Computed values

When NbRh3 (space group No. 194) is calculated with PET-OMAD-S (machine-learned potential), the cell volume is 113.7 Å³ and the number of atoms in the cell is 8.
When cobaltous fluoride (space group No. 225) is calculated with r2SCAN+U, the cell volume (Z = 4) is 123.6 Å³.